First-principles data

1. Zn17Np2 in R-3m, No. 166: DFT (r2SCAN) cell volume (hexagonal axes, 57 atoms) 897.8 Å³
2. Pd2Hg in P-3m1: optB86b-vdW cell volume 50.25 Å³, number of atoms in the cell 3, volume per atom 16.75 Å³